Simulation summary

[r2SCAN+rVV10] Ba₂GeSr (Cmcm, #63): layer thickness d (between outermost atomic centres) = 4.01 Å, interlayer spacing in the crystal = 7.32 Å, closest atomic contact between neighboring layers = 4.54 Å
[r2SCAN+rVV10] AsAuO₄ (Cc, #9): layer thickness d (between outermost atomic centres) = 3.76 Å, interlayer spacing in the crystal = 5.28 Å, closest atomic contact between neighboring layers = 2.76 Å
[r2SCAN+rVV10] GeScSe₃ (Cmc2₁, #36): layer thickness d (between outermost atomic centres) = 6.39 Å, interlayer spacing in the crystal = 9.46 Å, closest atomic contact between neighboring layers = 3.72 Å
[r2SCAN+rVV10] HISTh (R3m, #160): layer thickness d (between outermost atomic centres) = 3.80 Å, relaxation strain of the exfoliated layer = 0.2 %, interlayer spacing in the crystal = 7.01 Å, closest atomic contact between neighboring layers = 3.98 Å
[r2SCAN+U+rVV10] ClFeO (Pmmn, #59): layer thickness d (between outermost atomic centres) = 5.25 Å, relaxation strain of the exfoliated layer = 0.0 %, interlayer spacing in the crystal = 7.90 Å, closest atomic contact between neighboring layers = 3.64 Å
[r2SCAN+rVV10] Ba6IrN (C2/m): layer thickness d (between outermost atomic centres) = 3.88 Å, interlayer spacing in the crystal = 6.82 Å, closest atomic contact between neighboring layers = 4.71 Å
[r2SCAN+rVV10] FI₂La (P6₃/mmc, #194): layer thickness d (between outermost atomic centres) = 4.45 Å, relaxation strain of the exfoliated layer = 0.0 %, interlayer spacing in the crystal = 7.85 Å, closest atomic contact between neighboring layers = 4.20 Å
[r2SCAN+rVV10] NiSe₂ (P3̄m1, #164): layer thickness d (between outermost atomic centres) = 2.51 Å, relaxation strain of the exfoliated layer = -1.9 %, interlayer spacing in the crystal = 4.97 Å, closest atomic contact between neighboring layers = 3.25 Å